Computed values

Crystal  Symmetry  Functional  Refractive index with the optical electric field at polar angle 13° from the z-axis and azimuthal angle 0° from the x-axis  Refractive index with the optical electric field at polar angle 77° from the z-axis and azimuthal angle 180° from the x-axis  Index of refraction for b-polarized light
BaZnB₂O₅  C2, no. 5  DFT (r2SCAN)  1.620  1.724  1.740